DFT results

r2SCAN+U predicts that La2Cu2O5 (P-1, #2) has an energy above hull of 26 meV/atom and a density of 6.91 g/cm³.
Experiment gives BaZrO3 (Pm-3m) a static permittivity of 43 (ceramic, at 1 MHz). DFT (PBEsol) gives cubic BaZrO3 (Pm-3m) a static dielectric constant of 74.2.